Within PBEsol, ordered MgSe0.75S0.25 (Pm-3m) is found to have a mass per unit volume of 3.895 g/cc, a mean nearest-neighbour (NN) spacing of 2.692 Å, an a-axis length of 5.384 Å, a mean interatomic distance between sulfur and its 6 nearest neighbouring atoms of 2.692 Å and a mean interatomic distance between selenium and its 6 nearest neighbouring atoms of 2.692 Å.

IrCu3H6 (P-31c) was studied in r2SCAN, where its mass per unit volume equals 6.55 g/cc, its ΔE vs. competing phases equals 122 meV/atom and its E_coh equals 3.16 eV per atom.

CrSI (P4_2/mmc) was studied in PBE, where its mass per unit volume equals 4.71 g/cc, its E_coh equals 3.37 eV per atom and its density of states at the Fermi energy equals 0.04 per eV per atom.

Within PBEsol, In3P2N (I-4m2) is found to have a mass per unit volume of 5.370 g/cc, a mean nearest-neighbour (NN) spacing of 2.378 Å, an a-axis length of 3.963 Å, a unit-cell edge length c of 16.55 Å and an average nearest-neighbor distance at the 4-coordinate N site of 2.251 Å.

Within r2SCAN, EuGaSi (P6_3/mmc) is found to have a mass per unit volume of 6.27 g/cc, an E_coh of 3.87 eV per atom and a density of states at the Fermi energy of 0.50 per eV per atom.

Within PBE, HSi3O5F (Pm) is found to have a mass per unit volume of 1.29 g/cc, a ΔE vs. competing phases of 14 meV/atom and an E_coh of 5.74 eV per atom.

Within r²SCAN+U, Sr2Mn3O8 (C2/m) is found to have a mass per unit volume of 4.77 g/cc.

Within r2SCAN, La4O5S (P-3m1) is found to have a mass per unit volume of 6.14 g/cc, a ΔE vs. competing phases of 5 meV/atom and an E_coh of 6.85 eV per atom.